r2SCAN+rVV10 with HSE06 band edges gives a chalcopyrite AgAlTe2(110)/chalcopyrite AgGaTe2(110) stack a valence offset (film less substrate) of -0.284 eV and a conduction offset (film less substrate) of 0.619 eV.
r2SCAN+rVV10 with HSE06 band edges predicts that a monoclinic ZrSe3(001)/tetragonal Cu2WS4(001) stack has a valence offset (film less substrate) of 0.699 eV and a conduction offset (film less substrate) of -0.656 eV.
r2SCAN+rVV10 with HSE06 band edges gives a hexagonal MoTe2(0001)/orthorhombic As2SO6(001) stack a valence offset (film less substrate) of 2.85 eV and a conduction offset (film less substrate) of -1.66 eV.
r2SCAN+rVV10 with HSE06 band edges predicts that F-43m TaRuSb(110) on F-43m AlSb(110) has a valence offset (film less substrate) of 0.49 eV and a conduction offset (film less substrate) of 0.18 eV.
r2SCAN+rVV10 with HSE06 band edges gives a cubic NaCl(100)/tetragonal HfO2(001) stack a valence offset (film less substrate) of 1.00 eV and a conduction offset (film less substrate) of 1.38 eV.
r2SCAN+rVV10 with HSE06 band edges predicts that a tetragonal HgCdTe2(100) [zincblende (110)]/hexagonal BeO(11-20) stack has a valence offset (film less substrate) of 3.37 eV and a conduction offset (film less substrate) of -5.80 eV.
r2SCAN+rVV10 with HSE06 band edges predicts that a cubic LiBr(100)/orthorhombic HfGeTe4(010) stack has a valence offset (film less substrate) of -2.19 eV and a conduction offset (film less substrate) of 3.29 eV.
r2SCAN+rVV10 with HSE06 band edges gives a rock-salt LiI(110)/chalcopyrite CuAlTe2(110) stack a valence offset (film less substrate) of -1.82 eV and a conduction offset (film less substrate) of 1.03 eV.
r2SCAN+rVV10 with HSE06 band edges predicts that a monoclinic AlGa3N4(010) [wurtzite (11-20)]/orthorhombic LaInO3(110) stack has a valence offset (film less substrate) of 1.24 eV and a conduction offset (film less substrate) of 0.63 eV.
r2SCAN+rVV10 with dielectric-dependent hybrid r2SCAN band edges gives a tetragonal InGaP2(112) [zincblende (110)]/tetragonal CdSiAs2(110) stack, lattice match 3 (remark: not checked against measurements) a valence offset (film less substrate) of -0.19 eV and a conduction offset (film less substrate) of 0.16 eV.
hybrid DFT (HSE06) gives F-43m ZnTe(110) on P-4m2 CdZnTe2(100) [zincblende (110)], fit 2 (remark: not checked against measurements) a valence offset (film less substrate) of -0.05 eV and a conduction offset (film less substrate) of 0.46 eV.
r2SCAN+rVV10 with HSE06 band edges gives F-43m TiPtGe(110) on Ama2 Sr2SnS4(010), fit 2 a valence offset (film less substrate) of 1.87 eV and a conduction offset (film less substrate) of -0.216 eV.